Q: What does GGA-PBEsol give for Ta2VSi6 (C222)?
A: The cell volume V (Z = 2) is 247.8 Å³.

Q: What does MS2 give for BiTlTe$_{2}$ (No. 166)?
A: The unit cell volume (hexagonal axes) is 407.4 Å³ and the number of atoms in the cell is 12.